| compound | space group | system | method | remark | result |
|---|---|---|---|---|---|
| ZrS3 | #63 | P-on-S substitution, Wyckoff site 8g, x = 0.2, y = 0.91, z = 0.25 | DD-RSH-CAM | further charges may be stable | (+/3+) transition level above the valence band 0.46 eV; (+/3+) transition level below the conduction band 1.64 eV; (0/+) donor level above the valence band 0.97 eV; (0/+) donor level below the conduction band 1.14 eV; (-/0) acceptor level above the valence band 1.36 eV; (-/0) acceptor level below the conduction band 0.74 eV |
| YPt4Al3 | #166 | - | r2SCAN | - | bandwidth of hyperbolic dispersion 0.00 eV; average imaginary part of the interband relative permittivity (800–2500 nm) 38 |
| ScIr3Ge7 | #167 | - | r2SCAN | - | Sc 3d partial density of states at the Fermi level per eV per Sc atom 0.19; Ir 5d partial density of states at the Fermi level per eV per Ir atom 0.080; Ge 4s partial density of states at the Fermi level per eV per Ge atom 0.016; Ge 4p partial density of states at the Fermi level per eV per Ge atom 0.040 |
| Ca2Rh4ZnSn3 | P-4m2 | - | r2SCAN | metallic, and in good metals electrons carry most of the heat | B/G 4.32; longitudinal sound velocity vL 4.33 km s⁻¹; transverse speed of sound 1.82 km s⁻¹; average acoustic velocity 2.06 km s⁻¹; Debye temperature 224 K; amorphous limit of the lattice thermal conductivity 0.59 W/mK |
| Sr2CaMgO4 | #65 | - | r2SCAN | doubtful: the cell and its end members may not have kept one structure | mixing energy relative to Ca3MgO4 and Sr3MgO4 in the Cmmm structure 63.61 meV per atom |
| Ta2VRu | #123 | - | r2SCAN | - | DOS at the Fermi level 0.48 per eV per atom |
| In4GeS3 | #139 | - | r2SCAN | - | vibrational Helmholtz energy A_vib at 50 K 22 meV per atom; vibrational Helmholtz energy A_vib at 100 K 17 meV per atom; vibrational Helmholtz energy A_vib at 200 K -8 meV per atom; vibrational Helmholtz energy A_vib at 298 K -45 meV per atom; vibrational Helmholtz energy A_vib at 600 K -200 meV per atom; vibrational Helmholtz energy A_vib at 1000 K -467 meV per atom |
| Pb4Sn3Se2Te5 | #160 | (0001) biaxial strain, ε = -1.5% | PET-OMat-S (machine-learned potential) | - | total energy per atom referenced to zero strain 2.647 meV per atom; mean in-plane stress σ∥ (positive = tensile) -0.742 GPa |
| AlTi7N8 | #225 | - | r2SCAN | - | real part of the dielectric constant at a wavelength of 633 nm -7.9; optical dielectric constant (imaginary part, 633 nm) 3.2 |
| Pt2InGa | #123 | - | MACE-MPA-0 (machine-learned potential) | - | lowest ω_opt(Γ) (< 0 if imaginary) 30.29 1/cm |
| CaLaMg2Co | #123 | - | r2SCAN | - | electric field gradient Vzz at Ca 0.56 ×10²¹ V/m²; asymmetry parameter η of the Ca EFG tensor 0.00; unsigned quadrupole coupling constant (QCC) of Ca 0.557 MHz; highest NQR transition frequency for Ca 0.119 MHz; electric field gradient Vzz at La 8.48 ×10²¹ V/m²; asymmetry parameter η of the La EFG tensor 0.00 |
| Mg3Sn2O7 | Cmc21 | - | r2SCAN | - | mean Mg Bader volume 5.0 Å3; mean Sn Bader volume 9.7 Å3; mean O Bader volume 14.0 Å3 |